Simulation summary

We ran HLE17 on CsNa2SSe3Ta in No. 8 and found that its calculated minimum direct energy gap is 2.285 eV.